Calculated properties

Formula & Symmetry & Case & Method & Remark & Result \\
\hline
rhombohedral RbNbCl$_{6}$ & R-3, no. 148 & at 8 GPa & r2SCAN & - & lowest zone-centre optic mode frequency (negative when imaginary) 90.89 cm⁻¹; ⟨ε$_{∞}$⟩ 4.550; polarization-averaged long-wavelength refractive index 2.133; optical anisotropy Δn (n$_{e}$ − n$_{o}$) -0.001 \\
rhombohedral ordered TiS$_{1.75}$Te$_{0.25}$ & R3m, no. 160 & - & r2SCAN & - & polycrystalline shear modulus in the Voigt-Reuss-Hill approximation 29.22 GPa; VRH Young's modulus 73.17 GPa; elastic constant C$_{11}$ 84.22 GPa; elastic constant C$_{12}$ 29.34 GPa; elastic constant C$_{13}$ 28.57 GPa \\
Pb2MgO2Cl2 & C2/m & - & r2SCAN+rVV10 & - & energy above the hull (EAH) 50 meV atom⁻¹; cohesive energy per atom 4.18 eV atom⁻¹; ρ$_{calc}$ 6.40 g/cm3; energy of formation including the spin-orbit interaction -1.768 eV atom⁻¹ \\
PbY3O6 & R-3 & - & r2SCAN & - & main component V$_{zz}$ of the EFG tensor at Y 6.87 ×10²¹ V/m²; EFG asymmetry (Y) 0.36 \\
rhombohedral Ni$_{2}$CuSn$_{4}$ & R-3m, no. 166 & (0001)-oriented surface, 8.6 Å film & HSE12s & - & calculated band gap 0.0 eV \\
tetragonal YPt$_{3}$P & P4mm, no. 99 & - & PBEsol & - & bulk modulus B$_{0}$ 190 GPa \\
Ge$_{0.938}$Fe$_{0.062}$Se$_{2}$ & I-42d, no. 122 & random solid solution & r2SCAN+rVV10 & - & average nearest-neighbor distance d(Ge–Se) 2.37 Å; average nearest-neighbor distance d(Fe–Se) 2.34 Å \\
WMnRuGa & F-43m & - & r2SCAN & - & volume 13 Å^3/atom \\
monoclinic Y$_{4}$MgSe$_{7}$ & Cm, no. 8 & - & r2SCAN + spin-orbit coupling & The undoped crystal's own electrons and holes change the coefficient by 10 μV/K or more up to 10¹⁸ per cm³ at 900 K, and the second set's often at heavier doping and lower temperature too. Those values hang on the gap, and on giving electrons and holes the same relaxation time. r2SCAN usually makes a gap too narrow. HSE06 gives these bands a gap of 1.31 eV & relaxation-time-normalized electrical conductivity of the undoped crystal at 600 K 0.00040 ×10¹⁸ per Ω m s; relaxation-time-normalized electrical conductivity of the undoped crystal at 900 K 0.015 ×10¹⁸ per Ω m s \\
alpha-Li$_{5}$AlO$_{4}$ & - & nitrogen substitutional on oxygen (N$_{\mathrm{O}}$), site 8c at 0.01 0.51 0.75, in the growth that favours it most & r2SCAN with HSE06 band edges & - & ΔE$_{f}$(q = 0) with the Fermi energy at the VBM 2.04 eV; ΔE$_{f}$(q = -1) with the Fermi energy at the VBM 5.34 eV \\
orthorhombic LiNdGeO$_{4}$ & Pbcn, no. 60 & at 600 K & r2SCAN & - & upper cut-off frequency enclosing 50% of the integrated spectral thermal conductivity κ(ω) 64 cm⁻¹; upper cut-off frequency enclosing 90% of the integrated spectral thermal conductivity κ(ω) 199 cm⁻¹ \\
orthorhombic Hf$_{3}$Pd$_{2}$Si$_{3}$ & Cmcm, no. 63 & - & r2SCAN & - & ε$_{2}$^inter(0.5 eV) 22; ε$_{2}$^inter(0.75 eV) 26; ε$_{2}$^inter(1 eV) 26; ε$_{2}$^inter(1.25 eV) 26; ε$_{2}$^inter(1.5 eV) 23; ε$_{2}$^inter(2 eV) 21 \\
r-BN & R3m, no. 160 & temperature: 300, carriers: holes, doping: 19 & r2SCAN & - & polar optical phonon (POP) fraction of intrinsic hole scattering at room temperature 5 %; intrinsic hole–polar-phonon scattering rate at room temperature 1.8 per ps; deformation potential E$_{def}$ of the valence band 2.5 eV; high-frequency dielectric constant ε$_{∞}$ used in the AMSET calculation 3.7; AMSET input static dielectric constant ε$_{0}$ 5.0 \\
I4mm BaSrTi2O6(100) [perovskite (110)] on Fm-3m Ba2MgWO6(110), fit 2 & - & - & r2SCAN+rVV10 & - & separation work 0.942 J/m²; shortest nearest-neighbour distance across the interface 2.01 Å \\
Ga(NO2)(NO3)4 & I-4 & - & a fit to the RPA's screening (on r2SCAN's bands) & - & screening parameter 1.40 Å⁻¹ \\
Bi(0001)/lithium metasilicate-structured Li$_{2}$SiO$_{3}$(100) interface & - & - & r2SCAN+rVV10 & this method failed a lab check: a work of adhesion's change between two substrates & ideal work of separation (W$_{sep}$) 0.22 J/m²; work of adhesion (lesser of the work of separation and twice the metal surface energy) 0.22 J/m²; angle of contact 106 degrees \\